{"formula": "SrLaMg4", "sg": "F-43m", "xc": "DFT (r2SCAN)", "unscreened plasma energy of free electrons [eV]": 3.01, "lowest plasmon [eV]": 10.00, "plasmonic quality −ε1/ε2 at 633 nm": 1.4, "sunlight absorbed by an opaque piece [%]": 30, "daylight through a 10 nm film [%]": 46, "mean interband ε2 from 800 to 2500 nm": 55}
{"formula": "rhombohedral CaLa4Y3Te8", "sg": "No. 166", "xc": "r²SCAN+rVV10", "field gradient Vzz (Ca) [×10²¹ V/m²]": 0.00, "field gradient Vzz (Y) [×10²¹ V/m²]": -0.26, "field gradient's asymmetry (Y)": 0.88}
{"formula": "hexagonal YVO3", "sg": "No. 185", "xc": "r²SCAN+U", "energy above hull [meV/atom]": 112, "density [g/cm³]": 4.95}
{"formula": "Tl2SeO4", "sg": "P212121", "xc": "DFT (r2SCAN)", "distance to the next valence band [eV]": 0.00}
{"formula": "Nb2Ir2GaSb", "sg": "I-42d", "xc": "DFT (r2SCAN)", "hole Frohlich coupling": 0.237, "hole polaron binding [meV]": 7.3, "hole polaron mass [m_e]": 0.46, "mean longitudinal polar phonon [meV]": 31}
{"formula": "tetragonal Cs2GeCl4", "sg": "No. 139", "xc": "r²SCAN+rVV10", "electrons per atom (filled shells, Cs 5p)": 6.0, "band centre from the valence band top (filled shells, Cs 5p) [eV]": -8.26, "electrons per atom (filled shells, Ge 4s)": 1.9, "band centre from the valence band top (filled shells, Ge 4s) [eV]": -6.69, "electrons per atom (filled shells, Ge 4p)": 1.6, "electrons per atom (filled shells, Cl 3p)": 5.6}
{"formula": "tetragonal NiIrAu", "sg": "No. 129", "xc": "DFT (r2SCAN)", "Neel temperature [K]": 223, "mean field temperature [K]": 294, "Curie Weiss temperature [K]": 217, "magnon bandwidth [meV]": 471}
{"formula": "orthorhombic silicon(IV) selenide", "sg": "No. 72", "case": "at 300 K", "xc": "r²SCAN+rVV10", "frequency below which heat is carried (50%) [cm-1]": 89, "frequency below which heat is carried (90%) [cm-1]": 197}
{"formula": "tetragonal Ba8Bi4H2O", "sg": "No. 139", "xc": "r²SCAN shifted to the HSE06 gap + SOC", "calculated onset above band gap [eV]": 0.12, "onset of direct absorption at 10 per μm [eV]": 1.74, "direct absorption at 589 nm [per μm]": 24, "efficiency of an ideal solar cell 0.5 μm thick by direct absorption [%]": 14.6}
{"formula": "hexagonal MoSe2(0001)/hexagonal WSe2(0001)", "xc": "r²SCAN+rVV10", "work of separation [J/m²]": 0.38, "shortest distance across [Å]": 3.70, "interface dipole [eV]": 0.09}
{"formula": "trigonal manganese(II) antimonate (MnSb2O6)", "sg": "No. 150", "xc": "r²SCAN+U", "elastic constant (C11) [GPa]": 288, "elastic constant (C12) [GPa]": 122, "elastic constant (C13) [GPa]": 111, "elastic constant (C33) [GPa]": 197, "elastic constant (C44) [GPa]": 67.3, "elastic constant (C14) [GPa]": 1.4}
{"formula": "CaMn2ZrO6", "sg": "R3", "xc": "r²SCAN+U", "electron mass (in the ab plane) [m_e]": 2.1, "electron mass (along c) [m_e]": 1.9}
{"formula": "SrCu6As4", "sg": "P-6m2", "xc": "DFT (r2SCAN)", "calculated band gap [eV]": 0.00}
{"formula": "monoclinic MoCoNi3", "sg": "No. 8", "xc": "DFT (r2SCAN)", "net magnetic moment [μB/atom]": 0.44}
{"formula": "orthorhombic Ca2MgAs2", "sg": "No. 36", "case": "substitutional chromium impurity at the magnesium site (CrMg)", "xc": "r²SCAN+rVV10 with HSE06 band edges", "zero phonon line (hole capture at charge -1) [eV]": 0.96, "relaxation energy (hole capture at charge -1) [eV]": 0.26, "mean phonon energy (hole capture at charge -1) [meV]": 24, "lower bound on the Huang Rhys factor (hole capture at charge -1)": 10.8, "classical barrier to nonradiative capture (hole capture at charge -1) [eV]": 0.47, "emission peak if radiative (hole capture at charge -1) [eV]": 0.70}
{"formula": "orthorhombic Sc2Rh5Ga", "sg": "No. 55", "xc": "DFT (r2SCAN)", "states at the Fermi level [per eV per atom]": 0.68}
{"formula": "tetragonal CsRb3Pd2H8", "sg": "No. 81", "case": "at 4 GPa", "xc": "DFT (r2SCAN)", "remark": "doubtful", "hole mass (harmonic mean over directions) [m_e]": 7.096}
{"formula": "monoclinic Pd4AuCuSn4", "sg": "No. 6", "case": "+2.4% uniaxial strain along [010]", "xc": "DFT (r2SCAN)", "lattice constant a [Å]": 5.511, "lattice constant b [Å]": 4.565, "lattice constant c [Å]": 7.583, "density [g/cm³]": 10.11, "mean distance to the nearest neighbour [Å]": 2.651, "shortest distance from Pd to its first shell of neighbours [Å]": 2.568}
{"formula": "β-Si3N4", "sg": "P63/m", "case": "Sn on Si's site", "xc": "hybrid DFT (HSE06)", "metastable transition level above valence band (0/-1) [eV]": 5.22, "metastable transition level below conduction band (0/-1) [eV]": 0.56, "metastable transition level above valence band (-1/-2) [eV]": 3.34, "metastable transition level below conduction band (-1/-2) [eV]": 2.44}
{"formula": "Eu5Ru2O12", "sg": "C2/m", "xc": "DFT (r2SCAN)", "energy above hull [meV/atom]": 0.0, "cohesive energy [eV/atom]": 5.57, "density [g/cm³]": 7.30}
{"formula": "Cs2Ti2S9", "sg": "R3", "xc": "r²SCAN+rVV10 shifted to the HSE06 gap", "refractive index at 589 nm (across c)": 2.46, "refractive index at 589 nm (along c)": 2.96}
{"formula": "tetragonal Cs4HTeBr", "sg": "No. 107", "xc": "r²SCAN+rVV10 shifted to the HSE06 gap", "refractive index at long wavelengths": 1.85, "electronic permittivity": 3.43, "refractive index at 589 nm": 1.94, "birefringence at long wavelengths": 0.010, "birefringence at 589 nm": 0.008, "Abbe number": 10}
{"formula": "monoclinic BaI2·2H2O", "sg": "No. 15", "xc": "DFT (r2SCAN)", "rms displacement along one axis at 298 K (Ba) [Å]": 0.143, "rms displacement along one axis at 298 K (O) [Å]": 0.154, "rms displacement along one axis at 298 K (H) [Å]": 0.219, "rms displacement along one axis at 298 K (I) [Å]": 0.150}
{"formula": "zuktamrurite (iron diphosphide)", "case": "(110) slab, top layer P, then P and 2 Fe", "xc": "DFT (r2SCAN)", "surface energy [J/m2]": 2.13}
{"formula": "orthorhombic Cu2Au8Al3", "sg": "No. 65", "xc": "DFT (r2SCAN)", "field gradient Vzz (Cu) [×10²¹ V/m²]": 1.27, "field gradient's asymmetry (Cu)": 0.06, "quadrupole coupling size (Cu) [MHz]": 6.77, "highest NQR line (Cu) [MHz]": 3.39}
{"formula": "monoclinic gallium sesquioxide", "case": "chlorine–carbon complex (ClO–CO)", "xc": "hybrid DFT (HSE06)", "metastable transition level above valence band (+4/+3) [eV]": 2.02, "metastable transition level below conduction band (+4/+3) [eV]": 2.16, "metastable transition level above valence band (+3/+2) [eV]": 2.29, "metastable transition level below conduction band (+3/+2) [eV]": 1.89, "metastable transition level above valence band (+2/+1) [eV]": 1.64, "metastable transition level below conduction band (+2/+1) [eV]": 2.54}
{"formula": "Y2BeO4", "sg": "Pnma", "xc": "r²SCAN, of the electrons alone, at long wavelengths", "birefringence": 0.033, "refractive index": 1.875}
{"formula": "orthorhombic SrMnF4", "sg": "No. 63", "xc": "r²SCAN+U", "electron mass (along b) [m_e]": 0.57, "electron mass (along c) [m_e]": 0.63, "electron mass (along a) [m_e]": 0.65}
{"formula": "orthorhombic NiGeS", "sg": "No. 29", "xc": "DFT (r2SCAN)", "remark": "signs depend on the cell's orientation", "piezoelectric stress coefficient (e15) [C/m²]": -0.03, "piezoelectric stress coefficient (e24) [C/m²]": -0.16, "piezoelectric stress coefficient (e31) [C/m²]": -0.40, "piezoelectric stress coefficient (e32) [C/m²]": -0.06, "piezoelectric stress coefficient (e33) [C/m²]": 0.06}
{"formula": "monoclinic Rb3Nb2AsSe11", "sg": "No. 9", "xc": "r²SCAN+rVV10", "mean Bader basin volume (Rb) [Å³]": 28.0, "mean Bader basin volume (Nb) [Å³]": 13.2, "mean Bader basin volume (As) [Å³]": 24.6, "mean Bader basin volume (Se) [Å³]": 32.6}
{"formula": "amorphous Ga2O3–SnO2–ZnO (25 mol% Ga2O3, 45 mol% SnO2, 30 mol% ZnO)", "xc": "r²SCAN+rVV10", "remark": "a learned potential made the glass; this method failed its lab check; its conductivities tend to be low", "Allen-Feldman thermal conductivity (600 K) [W/(m K)]": 0.949}
{"formula": "YbPS3", "sg": "P21/c", "xc": "DFT (r2SCAN)", "energy above hull [meV/atom]": 0.0, "cohesive energy [eV/atom]": 4.07, "density [g/cm³]": 4.63, "formation energy with spin-orbit coupling [eV/atom]": -1.198}